B2 barium selenide by r2SCAN+rVV10 => cell volume (2 atoms) 61.74 Å³, volume per atom 30.87 Å³
PZT 50/50 in Pmm2 by PBEsol => volume of the conventional unit cell (10 atoms) 135.8 Å³, volume per atom 13.58 Å³
HfZr2TiO8 in Pmm2 by LDA => cell volume V 122.2 Å³, number of atoms in the cell 12
Nb5Fe in C2/m by PBEsol => conventional cell volume 195.2 Å³, number of formula units Z 2